crystal & symmetry & functional & estimated depth of Ce³⁺'s 5d level below the conduction band [eV] \\
\hline
BaMg2GaAlN4 & I-4 & PBEsol, at the ground state's structure & 0.90 \\